Simulation summary

Compound & Space group & Case & Theory & Result \\
\hline
Ca2LaAg6 & P6/mmm & - & r²SCAN & ρλ along the worst axis 18.6 ×10⁻¹⁶ Ω m² \\
NaPd$_{2}$ & Fd-3m & - & PBEsol & lowest q = 0 optical phonon frequency ν$_{opt}$ (minus sign if imaginary) 88.12 1/cm; λ 0.182; electron MFP at 300 K 14.41 nm \\
AgPtNiZn & I-4m2 & at the lattice parameters of MgPtNiZn & LDA & net spin moment 0.00 μB per atom \\
MgScPdNi & F-43m & - & r²SCAN & resistivity ρ at 300 K 10.4 μΩ cm \\